Computed values

r2SCAN gives MoCrCoIr in Pmmm a conventional cell volume of 52.96 Å³ and a number of formula units Z of 1. LDA gives CaCo2Si2N in I4/mmm, no. 139 a cell volume V of 157.2 Å³ and a number of formula units Z of 2. r2SCAN predicts that CsBeAsO4 in Pna2_1, no. 33 has a unit cell volume of 430.1 Å³ and a number of formula units Z of 4. r2SCAN predicts that KSrYWO6 in F-43m, no. 216 has a cell volume V of 566.4 Å³ and a number of atoms in the cell of 40. HSE06 predicts that Cs2AgCl in R3m, no. 160 has a volume of the conventional unit cell (hexagonal axes, 12 atoms) of 601.9 Å³. PBE predicts that SnGeTe2 in Fd-3m, no. 227 has a unit cell volume of 1906 Å³, a number of formula units Z of 16 and a volume per atom of 29.78 Å³. r2SCAN predicts that TlFe4S5 in C2/m, no. 12 has a unit cell volume of 968.4 Å³, a number of atoms in the cell of 40 and a volume per atom of 24.21 Å³. PBEsol predicts that Rb4KH5 in R-3m, no. 166 has a unit cell volume (hexagonal axes) of 755.9 Å³, a number of atoms in the cell of 30 and a volume per atom of 25.20 Å³. PBEsol predicts that CPb3 in P3m1, no. 156 has a volume of the unit cell (12 atoms) of 313.1 Å³ and a volume per atom of 26.09 Å³. r2SCAN gives SrAg2Si2 in I4/mmm a conventional cell volume of 202.0 Å³ and a number of formula units Z of 2. vdW-DF2 predicts that GaAl2As3 in P-3m1, no. 164 has a unit-cell volume of 301.5 Å³ and a number of formula units Z of 2. SevenNet-0 (machine-learned potential) predicts that TiPt5 in Cmmm, no. 65 has a unit cell volume (Z = 2) of 186.9 Å³ and a volume per atom of 15.58 Å³. r²SCAN+rVV10 predicts that KNa2BiCl6 in R3, no. 146 has a unit-cell volume (hexagonal axes) of 839.4 Å³ and a number of atoms in the cell of 30. PBEsol gives Sc4SiS4 in Cc, no. 9 a unit cell volume (Z = 4) of 677.5 Å³. PBE gives cobalt in Fd-3m, no. 227 a conventional cell volume of 276.2 Å³ and a number of atoms in the cell of 24. vdW-DF3-opt2 gives Al2PSb in Pmn2_1, no. 31 a unit cell volume of 198.4 Å³ and a number of formula units Z of 2. r2SCAN gives CsKNaAs in P-3m1, no. 164 a unit cell volume (8 atoms) of 293.3 Å³. LDA predicts that Ni4CuAl5 in P4/m, no. 83 has a conventional cell volume (Z = 1) of 115.9 Å³. vdW-DF3-opt2 predicts that NaZn2AlS4 in I-42m, no. 121 has a volume of the unit cell (16 atoms) of 337.3 Å³. PBEsol predicts that SnHg2ZnTe4 in R3m, no. 160 has a volume of the conventional unit cell (hexagonal axes, Z = 3) of 644.5 Å³. PBEsol predicts that Ga3N2As in I-4m2, no. 119 has a cell volume of 174.6 Å³ and a number of formula units Z of 2. SevenNet-l3i5 (machine-learned potential) gives MoPtAl2 in P4/mmm, no. 123 a unit-cell volume (Z = 1) of 60.01 Å³. HISS predicts that BaSrCu in I4mm, no. 107 has a unit cell volume (6 atoms) of 239.0 Å³. PBEsol gives BaPb3O4 in Cmmm a volume of the conventional unit cell (16 atoms) of 291.6 Å³.